monoclinic InNbO$_2$Te$_2$ in P2$_1$, #4, -2% uniaxial strain along [001] by PBEsol -> largest O–ligand distance in the first coordination shell 1.973 angstrom, mean lateral strain ε$_{lat}$ 0.426 %